Formula  Space group  Functional  Neel temperature [K]  Mean field temperature [K]  Curie Weiss temperature [K]  Magnon bandwidth [meV]  Fastest magnon speed [km/s]  Slowest magnon speed [km/s]
SrCa2IrO6  P2_1/c  r2SCAN meta-GGA  37  60  -117  16  11  3.1